Computed values

We ran optB86b-vdW on Ga2ZnGeO6 in R3 and found that its unit cell volume (hexagonal axes) is 298.7 Å³ and its number of atoms in the cell is 30.
We ran PET-MAD-S 1.6+D3(BJ) (machine-learned potential) on Ba3CaTe4 in Cmmm and found that its unit cell volume is 641.3 Å³ and its number of formula units Z is 2.
We ran DFT-PBE on orthorhombic K2 Pt1 Te2 in #71 and found that its unit cell volume (10 atoms) is 336.7 Å³.
When Mn9Cd3CN2 in P-3m1 is calculated with DFT-r2SCAN, the unit cell volume is 202.0 Å³ and the number of atoms in the cell is 15.
When rhombohedral H2 I2 Lu2 O1 in #160 is calculated with r2SCAN+D3, the unit cell volume (hexagonal axes) is 395.6 Å³ and the number of atoms in the cell is 21.
We ran Stillinger-Weber (force field) on monoclinic Cd1 S2 Zn1 in #8 and found that its unit cell volume is 354.7 Å³ and its number of formula units Z is 4.
We ran PET-OMat-S (machine-learned potential) on tetragonal Cu6 Ni1 Ru1 in #123 and found that its unit cell volume is 96.15 Å³ and its number of formula units Z is 1.
We ran DFT-r2SCAN on MgCd3Se4 in P-43m and found that its unit cell volume is 225.4 Å³, its number of formula units Z is 1 and its volume per atom is 28.18 Å³.
We ran CHGNet 0.3.0 (machine-learned potential) on orthorhombic Cu1 Fe1 Pt2 in #47 and found that its unit cell volume (Z = 1) is 55.92 Å³ and its volume per atom is 13.98 Å³.
When tetragonal Ge1 S4 Sb4 Si3 in #121 is calculated with rVV10, the unit cell volume is 533.2 Å³, the number of atoms in the cell is 24 and the volume per atom is 22.22 Å³.
When Mn3Ge2Sb in P63/mmc is calculated with DFT-r2SCAN, the unit cell volume is 216.6 Å³, the number of formula units Z is 2 and the volume per atom is 18.05 Å³.
When cubic Cr1 Fe2 N1 Ti3 in #227 is calculated with DFT-r2SCAN, the unit cell volume (Z = 16) is 1370 Å³.
When rhombohedral Hf1 O5 Pd2 in #166 is calculated with DFT-r2SCAN, the unit cell volume (hexagonal axes) is 290.9 Å³ and the number of formula units Z is 3.
We ran r2SCAN+rVV10 on triclinic Br1 Cl5 Li2 Sn2 in #1 and found that its unit cell volume is 249.0 Å³ and its number of atoms in the cell is 10.
We ran DFT-r2SCAN on hexagonal Os1 Tc3 in #194 and found that its unit cell volume (8 atoms) is 113.1 Å³.
When tetragonal Ca2 Ir1 in #140 is calculated with r2SCAN+rVV10, the unit cell volume is 297.7 Å³ and the number of formula units Z is 4.